When čejkaite (Na4UO2(CO3)3) [Cc] is calculated with r²SCAN, the hole polaron coupling constant (Froehlich alpha) is 25.4 and the average LO phonon energy is 43 meV.
We ran r2SCAN+U on Ni1 O6 Se2 [P21/c] and found that its hole polaron coupling constant (Froehlich alpha) is 1.50, its h⁺ polaron binding energy is 105 meV, its m_pol (holes) is 3.6 m₀ and its average LO phonon energy is 68 meV.
When La3 N3 O2 Si1 [Fmm2] is calculated with r²SCAN, the hole polaron coupling constant (Froehlich alpha) is 2.45, the h⁺ polaron binding energy is 130 meV, the m_pol (holes) is 1.7 m₀ and the average LO phonon energy is 51 meV.
We ran r²SCAN on Pb2ZrTiO6 [P4mm] and found that its hole polaron coupling constant (Froehlich alpha) is 2.33, its h⁺ polaron binding energy is 123 meV, its m_pol (holes) is 0.93 m₀ and its average LO phonon energy is 52 meV.